Computed values

Calculations on S vacancy in Bi3In5S12 (space group C2/m) (site 4i at 0.19 0 0.35, in the growth that favours it most) with r²SCAN with HSE06 band edges (remark: further charges may be stable) yield a formation energy with Fermi level at valence band top (charge +2) of -2.30 eV and a formation energy with Fermi level at valence band top (charge 0) of 0.90 eV. Calculations on Fe$_2$MnGa intermetallic (space group Fm$\bar{3}$m) with OFR2 yield a density of 8.86 g/cm³ and a states at Fermi level of 0.30 per eV per atom. With HSE06 with spin–orbit coupling, we obtain for copper magnesium tin telluride (Cu$_2$MgSnTe$_4$) (space group I$\bar{4}$2m) a undoped Seebeck coefficient (a, 600 K) of -204 μV/K, a undoped Seebeck coefficient (a, 900 K) of -112 μV/K, a undoped Seebeck coefficient (c, 600 K) of -59 μV/K and a undoped Seebeck coefficient (c, 900 K) of 55 μV/K. With DFT (r2SCAN), we obtain for YIrGa$_3$ intermetallic (space group Pm$\bar{3}$m) a states at the Fermi level per eV per atom of its element (Y 4d) of 0.48, a states at the Fermi level per eV per atom of its element (Ir 5d) of 0.63, a states at the Fermi level per eV per atom of its element (Ga 4s) of 0.054 and a states at the Fermi level per eV per atom of its element (Ga 4p) of 0.23. With DFT (r2SCAN), we obtain for YCuGa (space group C2/m) a states at the Fermi level per eV per atom of its element (Y 4d) of 0.69, a states at the Fermi level per eV per atom of its element (Cu 3d) of 0.093, a states at the Fermi level per eV per atom of its element (Ga 4s) of 0.026 and a states at the Fermi level per eV per atom of its element (Ga 4p) of 0.44. With DFT (PBEsol), we obtain for CuAu-ordered CuInS2 (space group P-4m2) (-1.6% biaxial strain in the (001) plane) an energy relative to the unstrained cell of 2.771 meV/atom and a mean in-plane stress, positive in tension of -1.293 GPa. Calculations on P42/mnm TiO2(110) on P42/mnm GeO2(110), fit 2 with r²SCAN+rVV10 yield a work of separation of 2.42 J/m², a shortest distance across of 1.90 Å and an interface dipole of -1.11 eV. Calculations on Ba3Zn3Ga2 (space group Cmcm) with DFT (r2SCAN) yield an absorption of a small sphere in water (400 to 700 nm) of 19 μm²/μm³ and an absorption of a small sphere in water (700 to 1350 nm) of 7.8 μm²/μm³.